Zn3CdGe2Si2O12 [P1] by MACE-MPA-0 (machine-learned potential) -> conventional cell volume 188.4 Å³, number of formula units Z 1